First-principles data

With DFT (r2SCAN), we obtain for alpha-BaZr(PO4)2 [C2/m] a volume of the unit cell of 360.7 Å³ and a number of atoms in the cell of 24.
Calculations on AlGaSbAs [Cmmm, No. 65] with DFT (r2SCAN) yield a volume of the unit cell of 437.0 Å³ and a number of formula units Z of 4.
Calculations on O3-type sodium cobalt oxide with DFT-PBEsol yield a volume of the unit cell (hexagonal axes, Z = 3) of 111.3 Å³.
With r2SCAN+D4, we obtain for potassium tetraborate [P-1, No. 2] a volume of the unit cell of 612.0 Å³, a number of formula units Z of 4 and a volume per atom of 11.77 Å³.